* P₂Se in P2₁/m, at 300 K: r2SCAN+rVV10 cubic forces at classical thermal displacements percent of harmonic 16, four phonon percent of heat carrying phonons scattering 8, tunnelling percent of conductivity 1
* Ag₃P₁₁ (silver phosphide) in Cm: DFT-r2SCAN rms displacement along one axis at 298 K (Ag) 0.126 Å, rms displacement along one axis at 298 K (P) 0.090 Å
* LaO in P63/m: r2SCAN+rVV10 formation energy -3.01 eV per atom
* PaRuP (protactinium ruthenium phosphide) in P-6m2: DFT-r2SCAN interband ε2 (3 eV) 15, interband ε2 (5 eV) 12
* silver bifluoride in P6₃/mmc: DFT-PBEsol (remark: doubtful: two programs disagree under PBEsol) transverse speed of sound in a polycrystal 0.914 km/s, elastic Debye temperature 129.1 K
* HZO in P4/nbm: DFT-HSE06 electronic permittivity 4.64, refractive index 2.15, birefringence 0.041, reflectance below the gap 0.134, electronic polarisability 8.68 Å³ per formula unit
* BaSr4U3O14 in Cmce: DFT-r2SCAN hole mass (along b) 2.4 m_e, hole mass (along a) 4.7 m_e, hole mass (along c) 7.0 m_e
* Ba₃YBi₂O₉ (barium yttrium bismuth oxide) in P-3m1: DFT-r2SCAN mean Bader basin volume (Ba) 24.2 Å³, mean Bader basin volume (Y) 11.8 Å³, mean Bader basin volume (Bi) 13.0 Å³, mean Bader basin volume (O) 14.8 Å³
* LiScTeS₄ in Imma: r2SCAN shifted to the HSE06 gap calculated onset above band gap 0.82 eV, onset of direct absorption at 10 per μm 2.20 eV, direct absorption at 589 nm 3.0 per μm, efficiency of an ideal solar cell 0.5 μm thick by direct absorption 11.3 %
* cubic K₂LiAlH₆: AM05 bulk modulus 30 GPa
* La-Co-Al compound La₄CoAl in P2₁/m: DFT-r2SCAN electrons per atom (filled shells, La 5d) 2.3, band centre from the Fermi level (filled shells, La 5d) -1.41 eV, electrons per atom (filled shells, La 4f) 0.2, band centre from the Fermi level (filled shells, La 4f) -1.13 eV, electrons per atom (filled shells, Co 3d) 7.9, band centre from the Fermi level (filled shells, Co 3d) -1.67 eV
* RbLi₂F₃ (rubidium lithium fluoride) in Immm: BLYP calculated band gap 6.88 eV
* Hf₄Ni₂S (hafnium nickel sulfide) in C2/m: DFT-r2SCAN states at the Fermi level per eV per atom of its element (Hf 5d) 0.66, states at the Fermi level per eV per atom of its element (Ni 3d) 0.32, states at the Fermi level per eV per atom of its element (S 3p) 0.061
* orthorhombic CaTi₂O₄ (001)/hexagonal LiPd (10-10): r2SCAN+rVV10 shortest distance across 1.88 Å, contact potential -1.70 eV
* CuAu-I ordered In₀.₅Ga₀.₅As, complex formed by an In vacancy and a substitutional Si impurity at the Ga site, an ordered alloy: DFT-HSE06 (remark: Si_Ga–v_In(-1) can rearrange into a lower defect; Si_Ga–v_In can rearrange into a lower defect) net spin moment (charge -1) 1 μB
* Nb2WTiO8 in Cmmm: SCAN+rVV10 density of states within about 0.4 eV of the Fermi level 0.353 states/eV per atom
* Y₂FeIr₄B₄ (yttrium iron iridium boride) in Fmmm: DFT-r2SCAN nearest neighbours (Fe–B) 2.02 Å, nearest neighbours (Ir–B) 2.15 Å, nearest neighbours (Y–B) 2.98 Å
* Sc-Ir-Ni compound Sc₂IrNi₃ in R-3m: DFT-HSE06 volume 14.2 Å³ per atom
* C₁₅H₉Br₃N₂O₂ in P1: DFT-HSE06 calculated least direct gap 4.05 eV, calculated band gap with spin-orbit coupling 4.02 eV
* MgSb₂H₂F₁₄ in Pnma: DFT-r2SCAN energy above hull 4 meV/atom, cohesive energy 3.77 eV/atom, density 3.33 g/cm³, formation energy with spin-orbit coupling -2.515 eV/atom
* NiNb₃S₆ (nickel niobium sulfide) in P6₃22: DFT-HSE06 calculated band gap 0.00 eV; vs lab value: band gap = 0 eV (metallic, no gap)
* MnGa₂TeSe₃ in P1: r2SCAN+rVV10 bulk over shear modulus 1.91, longitudinal sound speed 3.63 km/s, transverse sound speed 2.01 km/s, mean sound speed 2.24 km/s, Debye temperature 225 K, minimum lattice thermal conductivity 0.48 W/(m K)
* Li-Au compound Li₃Au in Fm-3m: DFT-r2SCAN shear modulus 10.1 GPa, Young's modulus 27.8 GPa, Poisson ratio 0.37, density 5.91 g/cm³, hydrostatic bulk modulus 36.5 GPa, universal anisotropy index 13
* Ca₂AgAuAs₂ (calcium silver gold arsenide) in Amm2: PET-OMAD-S (machine-learned potential) volume 21.7 Å³ per atom
* B20 cobalt monosilicide in P2₁3, substitutional Hf impurity at the Co site, 1 in 16: vdW-DF2 substitution energy 2.20 eV
* Cd₃Hg₃S₄Se₂ in P1: PET-OMat-S (machine-learned potential) formation energy -0.39 eV per atom
* ordered SrGa₁.₅Al₂.₅ in P-4m2: DFT-r2SCAN interband ε2 (3 eV) 20, interband ε2 (5 eV) 4.1
* tetragonal perovskite strontium hafnate, substitutional Al impurity at the Hf site: r2SCAN with HSE06 band edges (remark: further charges may be stable; The perfect crystal gains by a distortion that a defect or a carrier set off in another calculation, so it is probably unstable at 0 K, and these numbers are for the undistorted form) transition level above valence band (0/-1) 1.14 eV, transition level below conduction band (0/-1) 4.58 eV
* Gd-Ni-Ga compound GdNi₂Ga₃ in P6/mmm: DFT-r2SCAN formation energy -0.58 eV per atom
* Sr₅(BO₃)₃F in Pnma: DFT-r2SCAN mean Bader basin volume (Sr) 16.8 Å³, mean Bader basin volume (B) 1.7 Å³, mean Bader basin volume (O) 16.1 Å³, mean Bader basin volume (F) 16.1 Å³
* Ca₂MnPuO₆ (calcium manganese plutonium oxide) in R-3: r2SCAN+U energy above hull 91 meV/atom, density 6.26 g/cm³, formation energy with spin-orbit coupling -2.985 eV/atom
* SrCr₃Ti₄O₁₂ (strontium chromium titanium oxide) in Im-3: r2SCAN+U bulk modulus 218 GPa